cubic RhSi(110) on a bcc W(110) substrate was studied in r2SCAN+rVV10, where its ideal work of separation (W<sub>sep</sub>) equals 4.13 J/m2, its shortest interatomic distance across the interface equals 2.38 Å and its contact potential difference Φ(film) − Φ(substrate) equals 0.185 eV. C<sub>6</sub>H<sub>4</sub>ClNO<sub>2</sub> (space group P1) was studied in r2SCAN+D3(BJ) (remark: without LO-TO splitting), where its maximum zone-center phonon frequency (no LO-TO splitting) equals 3221 cm^-1. Within r2SCAN meta-GGA, Al<sub>La</sub>–V<sub>La</sub> in A-La<sub>2</sub>O<sub>3</sub> (remark: the host may rearrange around Al_La–v_La(0); Al_La–v_La can rearrange into a lower defect; the host may rearrange around v_La(0)) is found to have an E<sub>bind</sub> for Al<sub>La</sub><sup>0</sup> + V<sub>La</sub><sup>0</sup> -> (Al<sub>La</sub>-V<sub>La</sub>)<sup>0</sup> (energy cost of separating the pair) of 0.46 eV. Within r2SCAN meta-GGA, ScCoAl (space group Cmcm) is found to have a largest site-resolved magnetic moment of 1.42 μ_B, a magnetic polarization J of 0.00 T, a Fermi-level spin polarization magnitude of 0.00 % and an energy advantage of parallel spin alignment over the best alternative arrangement of -28 meV per magnetic atom.